DFT results

r2SCAN gives orthorhombic Au2ZnSn (No. 59) a per-atom electron population of the occupied Au(5d) states of 9.7, a gold 5d band centre (filled states only, Fermi level at zero) of -5.02 eV, a per-atom electron population of the occupied Zn(3d) states of 10, a zinc 3d band centre (filled states only, Fermi level at zero) of -7.57 eV, a per-atom electron population of the occupied Sn(5s) states of 1.8 and a tin 5s band centre (filled states only, Fermi level at zero) of -7.11 eV. r2SCAN+rVV10 gives K3Ce3SnSe8 (R-3m) a per-atom electron population of the occupied K(3p) states of 6.0, a potassium 3p band centre (filled states only, Fermi level at zero) of -13.99 eV, a per-atom electron population of the occupied Ce(5d) states of 1.8 and a per-atom electron population of the occupied Sn(5s) states of 1.4. r2SCAN+rVV10 gives triclinic C20H36Cl2CuN12O8 (No. 2) a per-atom electron population of the occupied Cu(3d) states of 9.3, a mean energy of the filled copper 3d states measured from the valence band edge of -2.27 eV, a per-atom electron population of the occupied C(2p) states of 2.7, a mean energy of the filled carbon 2p states measured from the valence band edge of -6.15 eV, a per-atom electron population of the occupied O(2p) states of 4.6 and a mean energy of the filled oxygen 2p states measured from the valence band edge of -4.51 eV. r2SCAN gives triclinic AgPt(PO4)2 (No. 2) a per-atom electron population of the occupied O(2p) states of 4.9 and an oxygen 2p band centre (filled states only, Fermi level at zero) of -3.65 eV.